First-principles data

zinc-blende CdS (F-43m)
functional: Stillinger-Weber (force field)
cell volume: 198.7 Å³
number of atoms in the cell: 8

monoclinic C$_{6}$H$_{18}$Cl$_{4}$P$_{2}$Si (P2$_{1}$/c)
functional: rVV10
cell volume: 673.8 Å³
number of formula units Z: 2